DFT results

When TiSb2O6F2 in P-3, #147 is calculated with LDA, the lowest optical phonon at the zone centre (negative if imaginary) is 75.97 cm⁻¹.

We ran r2SCAN on Ca2Mg3In in R-3m and found that its states at the Fermi level per eV per atom of its element (Ca 3d) is 0.74, its states at the Fermi level per eV per atom of its element (In 5s) is 0.050 and its states at the Fermi level per eV per atom of its element (In 5p) is 0.54.

When Tl3Zn2CrF9 in C2/m, #12 is calculated with r2SCAN+U, the site moments (Cr) is 3.14 μB.

When LaCuSbO in P4/nmm, #129 is calculated with r2SCAN, the mean Bader basin volume (La) is 20.4 Å³, the mean Bader basin volume (Cu) is 15.5 Å³, the mean Bader basin volume (Sb) is 32.8 Å³ and the mean Bader basin volume (O) is 13.5 Å³.

When HgZnTe2 in I-42d, #122 (temperature: 300) is calculated with Boltzmann equation in PET-MAD, on a structure that the potential relaxed and DFT didn't, the share of the lattice thermal conductivity that is tunnelling between modes at 300 K by the Boltzmann equation in a learned potential is 5.00 %, the share of the heat-carrying phonons' scattering that is by four-phonon collisions at 300 K by the Boltzmann equation in a learned potential is 26.0 %, the free path beyond which half of the heat is carried at 300 K by the Boltzmann equation in a learned potential is 102.3 nm, the lattice thermal conductivity along a at 300 K by the Boltzmann equation in a learned potential is 1.71 W/(m K), the lattice thermal conductivity along b at 300 K by the Boltzmann equation in a learned potential is 1.71 W/(m K) and the lattice thermal conductivity along c at 300 K by the Boltzmann equation in a learned potential is 1.64 W/(m K).

When Rb2KCeF6 in P21/c, #14 is calculated with r2SCAN+U, the volume is 20.9 Å³/atom.

When the (Mg_{C} + V_{C}) complex in cubic diamond (C) is calculated with HSE06 (remark: Mg_C–v_C(-3) may not be converged), the net spin moment (charge -3) is 1 μB.

When ZrTaSe2Te2 in P-3m1, #164 (pressurized to 2 GPa) is calculated with rVV10, the volume is 25.6 Å³/atom.

We ran HSE06 + spin-orbit coupling on electrons in Ti9SnO20 in C2/m and found that its Seebeck coefficient at 600 K (doping 1e+18 per cm³) is -788 μV/K, its Seebeck coefficient at 600 K (doping 1e+19 per cm³) is -589 μV/K, its Seebeck coefficient at 600 K (doping 1e+20 per cm³) is -391 μV/K and its Seebeck coefficient at 600 K (doping 1e+21 per cm³) is -194 μV/K.

We ran r2SCAN on CaYAu2 in P4/mmm, #123 and found that its permittivity at 633 nm (ε1) is -5.8 and its permittivity at 633 nm (ε2) is 5.0.

We ran r2SCAN on Sc6Co2Au in Immm, #71 and found that its mean Bader charge (Sc) is 1.20 e, its mean Bader charge (Co) is -2.18 e and its mean Bader charge (Au) is -2.85 e.

We ran HSE06+D3 on Ga7AlSe5S3 in P3m1, #156 and found that its calculated band gap is 2.12 eV.